Simulation summary

Crystal, Symmetry, Theory, Result
Ti2AuZn6, Cmmm, r2SCAN, energy above hull 95 meV/atom; cohesive energy 2.57 eV/atom; states at Fermi level 0.47 per eV per atom; unenhanced Sommerfeld coefficient 9.99 mJ/(mol K²); density 8.25 g/cm³; formation energy with spin-orbit coupling -0.177 eV/atom
Sr2Cu4GeSi3, P-4m2, r2SCAN, energy above hull 82 meV/atom; cohesive energy 4.03 eV/atom; states at Fermi level 0.37 per eV per atom; unenhanced Sommerfeld coefficient 8.6 mJ/(mol K²); density 5.55 g/cm³
cubic perovskite lithium barium hydride (LiBaH3), -, r2SCAN, vibrational entropy (50 K) 8.5 J/(mol K); vibrational entropy (100 K) 23.0 J/(mol K); vibrational entropy (200 K) 48.5 J/(mol K); vibrational entropy (298 K) 72.5 J/(mol K); vibrational entropy (600 K) 134.5 J/(mol K); vibrational entropy (1000 K) 191.5 J/(mol K)
Co₄Ni, No. 87, PBEsol+DMFT, electronic heat capacity coefficient γ 77.85 mJ/(mol K²)